1. CsK2H2F (Immm, No. 71): LDA conventional cell volume (12 atoms) 268.3 Å³, volume per atom 22.36 Å³